First-principles data

[DFT-PBEsol] CuIn in Pm3̄m: unit-cell volume = 33.61 Å³, number of formula units Z = 1
[DFT-PBEsol] CuP2 in P21/c: unit-cell volume = 187.1 Å³, number of formula units Z = 4